Within r²SCAN, Mg₂PdF₈ (space group No. 12) is found to have a one-dimensional rms displacement of Mg atoms at 298 K of 0.086 angstrom, a one-dimensional rms displacement of Pd atoms at 298 K of 0.075 angstrom and a one-dimensional rms displacement of F atoms at 298 K of 0.107 angstrom.

Nb₂Co₂InSb (space group No. 122) was studied in r²SCAN, where its one-dimensional rms displacement of Nb atoms at 298 K equals 0.061 angstrom, its one-dimensional rms displacement of Co atoms at 298 K equals 0.062 angstrom, its one-dimensional rms displacement of In atoms at 298 K equals 0.065 angstrom and its one-dimensional rms displacement of Sb atoms at 298 K equals 0.061 angstrom.